compound & symmetry & case & theory & remark & result \\
\hline
HfCoRhSn & F$\bar{4}$3m & double counting: fixed, bands: r2scan, kelvin: 600 & r2SCAN+DMFT at 600 K with a fixed double counting & - & magnetic ions' share of the states at the poorer edge of the gap by DMFT, taken as 0 if there is no gap or a wide band sets it 0.00 % \\
Sr2Rh3Ge2 & Pmma & - & DFT-r2SCAN & - & mean Bader basin volume (Sr) 20.5 Å³; mean Bader basin volume (Rh) 21.3 Å³; mean Bader basin volume (Ge) 23.6 Å³ \\
Zn₂MnWO₆ & P2₁/c, monoclinic & - & r2SCAN+U & - & distance to the next valence band of its spin 0.00 eV \\
Fm-3m NiSi2(111) on F-43m BAs(110) & - & - & r2SCAN+rVV10 & this method failed a lab check: work of separation & work of separation 1.69 J/m² \\